With PBEsol, we obtain for Fe₃Mn₂ (Fmmm, orthorhombic) a longest distance from Mn to its first shell of neighbours of 2.425 Å.